r2SCAN+rVV10 gives SrAs2O4 (C2) a nearest neighbours (As–O) of 1.72 Å and a nearest neighbours (Sr–O) of 2.44 Å. DFT (r2SCAN) gives SnCaSiO5 (C2/c) a nearest neighbours (Si–O) of 1.64 Å, a nearest neighbours (Sn–O) of 1.96 Å and a nearest neighbours (Ca–O) of 2.22 Å. DFT (r2SCAN) predicts that NiEuSi2 (Cmcm) has a nearest neighbours (Ni–Si) of 2.30 Å and a nearest neighbours (Eu–Si) of 3.08 Å. DFT (r2SCAN) predicts that Li2Tl2PuS4 (C2/m) has a nearest neighbours (Li–S) of 2.41 Å, a nearest neighbours (Pu–S) of 2.71 Å and a nearest neighbours (Tl–S) of 3.26 Å. DFT (r2SCAN) predicts that Mn2FePd8 (C2/m) has a nearest neighbours (Mn–Pd) of 2.66 Å, a nearest neighbours (Fe–Pd) of 2.67 Å and a nearest neighbours (Pd–Pd) of 2.71 Å. DFT (r2SCAN) predicts that FeNi5As (P4/mmm) has a nearest neighbours (Ni–As) of 2.34 Å, a nearest neighbours (Fe–Ni) of 2.48 Å and a nearest neighbours (Ni–Ni) of 2.48 Å. DFT (r2SCAN) gives Sn3GaCu4Ca2 (P-4m2) a nearest neighbours (Cu–Sn) of 2.55 Å, a nearest neighbours (Cu–Ga) of 2.57 Å and a nearest neighbours (Ca–Sn) of 3.29 Å. DFT (r2SCAN) predicts that InAu5Ag6 (Immm) has a nearest neighbours (Ag–Ag) of 2.89 Å, a nearest neighbours (Au–In) of 2.89 Å and a nearest neighbours (Ag–Au) of 2.90 Å.